Simulation summary

- AlAs(100)/NiO(100): r2SCAN+rVV10 work of separation 1.47 J/m^2, closest atomic contact across the interface 1.80 Å, dipole-induced potential shift at the interface 1.54 eV
- ZnAu2Al (P4/mmm): hybrid DFT (HSE06) density of electronic states g(E) within roughly 0.2 eV on either side of the Fermi level 0.195 states/eV per atom, average Fermi velocity 13.14 10⁵ m/s
- Ti2Pd9Sb (P4/mmm): DFT (r2SCAN) NN Ti–Pd separation 2.72 Å, Pd–Pd nearest-neighbor distance 2.73 Å, NN Pd–Sb separation 2.78 Å
- zinc-blende MgSe (F-43m), +3% biaxial strain in the (001) plane: DFT (LDA) softest optical mode frequency at q = 0 (negative if unstable) 262.0 cm⁻¹, average high-frequency dielectric constant 4.795, n_avg (long-wavelength limit, mean over directions) 2.190, extraordinary minus ordinary refractive index -0.010 [experiment: unstrained MgSe (phase not stated): refractive index = 2.42 (at 589 nm); unstrained MgSe (rock-salt, Fm-3m): electronic permittivity = 5.95]